First-principles data

According to r2SCAN+rVV10, BaSnO3(100) on top of PbS(100) has a work of separation (WoS) of 1.74 J m⁻², a closest atomic contact across the interface of 2.51 Å and an interface dipole potential step ΔV of 0.0712 eV.
According to r2SCAN+rVV10, the NiTe2–1L phosphorene interface has an unrelaxed work of separation W_sep of 0.349 J m⁻², an out-of-plane spacing between the 2D layer and the electrode of 3.394 Å, a WF of the contact of 4.655 eV and a change in E_vac after adding the 2D layer of 0.050 eV.
According to r2SCAN meta-GGA, orthorhombic TaFeAl (Cmcm, orthorhombic) has a root-mean-square band velocity at E_F of 1.57 10⁵ m/s, an a-axis plasma energy ħω_p of 1.51 eV, an ω_p (E ∥ b) of 1.83 eV and an ω_p,c of 1.56 eV.
At the r2SCAN meta-GGA level, tetragonal SrRh2B2N (I4/mmm, tetragonal) shows a Sr-site V_zz of -2.25 ×10²¹ V/m², an asymmetry parameter η of the Sr EFG tensor of 0.00, an abs(C_Q) for Sr of 16.6 MHz, a highest-frequency Sr NQR line of 2.76 MHz, a Rh-site V_zz of 11.5 ×10²¹ V/m² and an asymmetry parameter η of the Rh EFG tensor of 0.00.
According to r2SCAN+rVV10, the 119Sn Mössbauer spectrum of monoclinic RbTlSnTe2 (C2/m, monoclinic) has a Sn IS vs. CaSnO3 or SnO2 of 2.96 mm/s, a Mössbauer quadrupole splitting of tin of 1.54 mm/s, a Sn-site V_zz of -18.5 ×10²¹ V/m² and an asymmetry parameter η of the Sn EFG tensor of 0.15.
According to DFT (PBEsol), rhombohedral ordered Ta1.5Nb1.5Pt (R32, rhombohedral) has an electronic density of states near the Fermi level (within about 0.4 eV) of 1.015 states/eV per atom.
According to HSE06 hybrid DFT, BiFeB2O6 (R-3) (on the lattice of YFeB2O6) (remark: without LO-TO splitting) has a top zone-centre optical mode of 1299 cm⁻¹.
At the r2SCAN+U level, KNpGeBr6 (P-31c) shows a magnetization M of 0.4 μB per atom.
According to r2SCAN meta-GGA, monoclinic Cu3Au2Al2 (C2/m, monoclinic) has a total DOS at the Fermi energy calculated with SOC of 0.26 per eV per atom.
According to r2SCAN+D4, Pb4Ga4GeS12 (P-421c) has a formation energy of -0.7 eV per atom.
According to r2SCAN meta-GGA, tetragonal Sc2TiNi9 (P4/mmm, tetragonal) has a plasma energy ħω_p of 3.32 eV, a Fermi velocity v_F (rms) of 2.65 ×10⁵ m/s, an interconnect figure of merit ρλ of 16.7 ×10⁻¹⁶ Ω m², a plasma frequency along the direction where it is lowest of 3.24 eV, a maximum plasma energy ħω_p of 3.36 eV and a ρλ along the most favorable axis of 15.7 ×10⁻¹⁶ Ω m².
At the r2SCAN meta-GGA level, Sr2Zn3InGe4 (P-4m2) shows a R(450 nm) of 55 %, a R(550 nm) of 54 %, a R(633 nm) of 53 % and a R(650 nm) of 53 %.